Calculated properties

## OsOCl2 in Immm
r²SCAN+rVV10 results
nearest-neighbour bond length d(Os–O): 1.85 Å
nearest-neighbour bond length d(Os–Cl): 2.39 Å

## Na$_2$HoErS$_4$ in P2/m
DFT (r2SCAN) results
nearest-neighbour bond length d(Er–S): 2.72 Å
nearest-neighbour bond length d(Ho–S): 2.73 Å
nearest-neighbour bond length d(Na–S): 2.90 Å

## K$_2$Ho$_2$PaSe$_6$ in C2/m
r²SCAN+rVV10 results
nearest-neighbour bond length d(Ho–Se): 2.85 Å
nearest-neighbour bond length d(Pa–Se): 2.86 Å
nearest-neighbour bond length d(K–Se): 3.28 Å

## Rb3K5Br8 in R-3m
r²SCAN+rVV10 results
nearest-neighbour bond length d(K–Br): 3.27 Å
nearest-neighbour bond length d(Rb–Br): 3.39 Å

## Hf$_2$CrIr in P4/mmm
DFT (r2SCAN) results
nearest-neighbour bond length d(Hf–Cr): 2.80 Å
nearest-neighbour bond length d(Hf–Ir): 2.80 Å

## PdPt$_4$Cu in P4/mmm
DFT (r2SCAN) results
nearest-neighbour bond length d(Pt–Cu): 2.64 Å
smallest palladium–palladium separation d$_{min}$: 2.76 Å
smallest platinum–platinum separation d$_{min}$: 2.76 Å

## Tl$_4$Y$_3$ScS$_8$ in R-3m
r²SCAN+rVV10 results
nearest-neighbour bond length d(Sc–S): 2.64 Å
nearest-neighbour bond length d(Y–S): 2.73 Å
nearest-neighbour bond length d(Tl–S): 3.18 Å

## monoclinic Rb₂Y₂USe₆ in C2/m, monoclinic
r²SCAN+rVV10 results
nearest-neighbour bond length d(U–Se): 2.84 Å
nearest-neighbour bond length d(Y–Se): 2.87 Å
nearest-neighbour bond length d(Rb–Se): 3.43 Å

## CuInZrSeS$_2$ in Cmcm
DFT (r2SCAN) results
nearest-neighbour bond length d(Cu–S): 2.27 Å
nearest-neighbour bond length d(Cu–Se): 2.45 Å
nearest-neighbour bond length d(Zr–S): 2.60 Å
nearest-neighbour bond length d(In–S): 3.21 Å

## spinel Na$_2$WO$_4$
DFT (r2SCAN) results
nearest-neighbour bond length d(W–O): 1.78 Å
nearest-neighbour bond length d(Na–O): 2.38 Å

## Sc$_6$Pt$_2$C in P2$_1$/c
DFT (r2SCAN) results
nearest-neighbour bond length d(Sc–C): 2.22 Å
nearest-neighbour bond length d(Sc–Pt): 2.67 Å

## Ba$_2$CaCo$_2$O$_6$ in R-3m
r²SCAN+U results
nearest-neighbour bond length d(Co–O): 1.76 Å
nearest-neighbour bond length d(Ca–O): 2.32 Å
nearest-neighbour bond length d(Ba–O): 2.74 Å